Computed values

1. HKSn (010) (space group P2₁/m), 9.2 Å slab: r2SCAN computed energy gap 0.40 eV
2. Pd₅Si₃ (space group Amm2): r2SCAN modulus of elasticity in shear 49 GPa, Young modulus 132 GPa
3. C9H9FN2O (space group P-1): r2SCAN+rVV10 effective hole mass along a direction 5 degrees from the crystallographic b axis 2.8 m_e, valence-band hole effective mass at an angle of 9° to the reciprocal axis c* 37 m_e, hole effective mass at 5 degrees from the direction perpendicular to the bc plane 47 m_e
4. PtS (101) (space group P4₂/m): r2SCAN+rVV10 surface energy per unit area 1.42 J m-2
5. Ca2SiF8 (space group C2/m): r2SCAN B0 78 GPa
6. K2NiF4-type CdCl₄Rb₂, substitutional thulium impurity at the cadmium site (Tm_Cd), in the growth environment that most promotes this defect: r2SCAN+rVV10 with HSE06 band edges (remark: further charges may be stable) E_f(q = +1, EF = E_VBM) -2.73 eV
7. CoNbSi (space group F4̄3m): PBEsol directionally averaged hole effective mass (harmonic mean) 0.545 m_e, polycrystalline shear modulus in the Voigt-Reuss-Hill approximation 114.1 GPa, polycrystalline Young's modulus (Hill) 289.7 GPa, elastic tensor component C11 363.2 GPa, elastic tensor component C12 132.9 GPa, elastic tensor component C44 113.4 GPa
8. β-F₂Kr, at a pressure of 0.5 GPa: r2SCAN+rVV10 computed energy gap 3.21 eV
9. OsPS (space group P2₁/c): HSE06 with spin–orbit coupling intrinsic conductivity normalised by the relaxation time τ at 900 K 0.00081 ×10¹⁸ per Ω m s
10. Br₄HgTc (space group P1̄): r2SCAN+rVV10 monolayer IP 5.43 eV, electron affinity of the monolayer 4.48 eV, layer thickness between outermost atomic planes 4.21 Å, interlayer distance in the bulk crystal 6.74 Å, shortest interlayer contact 3.60 Å
11. AgNbO₈P₂ (space group C2/m), hole transport: r2SCAN with spin–orbit coupling (remark: The holes are so heavy that they may hop rather than move in bands, which the calculation assumes) Seebeck coefficient S at T = 900 K and doping concentration 1e+18 cm⁻³ 811 μV K⁻¹, Seebeck coefficient S at T = 900 K and doping concentration 1e+19 cm⁻³ 615 μV K⁻¹, Seebeck coefficient S at T = 900 K and doping concentration 1e+20 cm⁻³ 416 μV K⁻¹, Seebeck coefficient S at T = 900 K and doping concentration 1e+21 cm⁻³ 212 μV K⁻¹
12. 2H-S₂W, substitutional molybdenum impurity at the tungsten site next to a substitutional chlorine impurity at the sulfur site (Mo_W–Cl_S): r2SCAN (remark: at or just beyond a band edge in HSE06) (0/−1) level relative to the valence band maximum 1.25 eV
13. KO₆TaW (space group Ima2): r2SCAN magnitude of CQ(Ta) 754 MHz, highest-frequency Ta NQR line 157 MHz, EFG Vzz (W) 36.6 ×10²¹ V/m², (Vxx − Vyy)/Vzz at the W site 0.06
14. Y2RuFe3 (space group P63/mmc), (10-10) surface, 4.4 Å film: HSE06 D(E) averaged from about 0.2 eV below to about 0.2 eV above EF 0.465 states/eV per atom, spin polarisation in the vicinity of the Fermi level 2.50 %, highest spin magnetic moment among all atomic sites 3.148 Bohr magnetons
15. Au₄Mg₄Sc₃ (space group Immm): r2SCAN optical absorption per unit volume of a small spherical particle in water between 400 and 700 nm 25 μm²/μm³, optical absorption per unit volume of a small spherical particle in water between 700 and 1350 nm 4.6 μm²/μm³
16. Ba₄Bi₂O₉ (space group P1̄): r2SCAN with spin–orbit coupling (remark: The undoped crystal's own electrons and holes change the coefficient by 10 μV/K or more up to 10¹⁸ per cm³ at 900 K, and the second set's often at heavier doping and lower temperature too. Those values hang on the gap, and on giving electrons and holes the same relaxation time. r2SCAN usually makes a gap too narrow; The holes are so heavy that they may hop rather than move in bands, which the calculation assumes) intrinsic conductivity normalised by the relaxation time τ at 900 K 0.0017 ×10¹⁸ per Ω m s
17. CaLaAgSi3 (space group Fmmm): r2SCAN EFG Vzz (Ca) -0.89 ×10²¹ V/m², (Vxx − Vyy)/Vzz at the Ca site 0.27, magnitude of CQ(Ca) 0.880 MHz, highest-frequency Ca NQR line 0.187 MHz, EFG Vzz (La) -1.51 ×10²¹ V/m², (Vxx − Vyy)/Vzz at the La site 0.40
18. C10H16N2S4 (space group P-1): r2SCAN+rVV10 stiffness coefficient c45 0.5 GPa, stiffness coefficient c46 -0.9 GPa, stiffness coefficient c56 1.0 GPa
19. BaCl₂EuF₂ (space group P4mm): r2SCAN energy above the ground-state hull 18 meV/atom, atomisation energy per atom 4.98 eV per atom, mass per unit volume 5.14 g/cm³
20. C₅Si₃Ti₂ (space group P3m1), fixed W₂Si₃C₅ cell: OFR2 computed minimum vertical band gap 0.515 eV
21. Rb3MgPa3S8 (space group R-3m): r2SCAN+rVV10 average Bader charge of Rb 0.81 e, average Bader charge of Mg 1.71 e, average Bader charge of Pa 2.15 e, average Bader charge of S -1.33 e
22. CrLuOY₂ (space group P4/mmm), at a pressure of 15 GPa: HSE06 (remark: without LO-TO splitting) ω_max(Γ) 516 1/cm
23. SnSi2Ge3 (space group Cm), +2% biaxial strain in the (001) plane: r2SCAN distance from Sn to its farthest first-shell neighbor 2.680 Å, lattice strain perpendicular to the (001) planes -1.138 %
24. Cd2SnGeP4 (space group I-4): r2SCAN with spin–orbit coupling valence-band split-off energy 0.082 eV, spin splitting of the valence band 0.00 meV, spin splitting ΔCB 0.00 meV
25. MgO₆V₂ (010) (space group P1̄): r2SCAN+U surface energy per unit area 0.52 J m-2
26. KNb3C2S2 (space group P63/mmc): r2SCAN volume 15.6 Å³ per atom
27. β-InSe, under uniaxial strain of -0.5% in the [112̄0] direction: rVV10 softest optical mode frequency at q = 0 (negative if unstable) 16.27 1/cm
28. Be₂GeN₄Si (100) (space group I4̄): r2SCAN surface energy per unit area 3.76 J m-2
29. FeNiRh (space group I4mm): r2SCAN volume 12.5 Å³ per atom
30. O₄SbV (space group I4₁/amd): HSE06 computed direct gap Eg^dir 2.41 eV
31. Ge₂Si₁₃Sn (space group P4̄2m): PBEsol elastic tensor component C33 141.7 GPa, elastic tensor component C44 67.78 GPa, polycrystalline Poisson's ratio ν (Hill average) 0.231, empirically estimated Vickers hardness 8.479 GPa, polycrystalline longitudinal sound velocity 7.208 km/s, aggregate shear-wave velocity VS 4.261 km/s
32. AgSe₄Sn₂Y (space group P2/m), neutral selenium antisite on the silver site (Se_Ag), cell size N_atoms = 32: MGGAC computed largest energy gap near the Fermi level 0.736 eV, computed HOMO-LUMO gap 0.000 eV